| Formula | Space group | Method | Result |
|---|---|---|---|
| Ga2BaPo4 | I422, #97 | DFT (PBEsol) | cell volume 501.7 Å³; number of formula units Z 2 |
| HfY2N3 | C2/m, #12 | r2SCAN meta-GGA | cell volume 321.8 Å³; number of atoms in the cell 24 |
| Ti31RhMg8N40 | P4/m, #83 | r2SCAN meta-GGA | cell volume (80 atoms) 761.6 Å³ |
| TlCrSe2 | R3m | HSE06 hybrid DFT | cell volume (hexagonal axes) 284.4 Å³; number of atoms in the cell 12 |
| BaB2O4 | Aea2 | r2SCAN meta-GGA | cell volume (28 atoms) 395.4 Å³; volume per atom 14.12 Å³ |
| Ag2CsBS3 | Pmmn, #59 | r2SCAN meta-GGA | cell volume 344.1 Å³; number of atoms in the cell 14 |
| InAlNa2H8 | Amm2, #38 | PET-OMat-S (machine-learned potential) | cell volume (24 atoms) 348.5 Å³ |
| AgGeSbO5 | C2/c, #15 | r2SCAN meta-GGA | cell volume (Z = 4) 407.0 Å³ |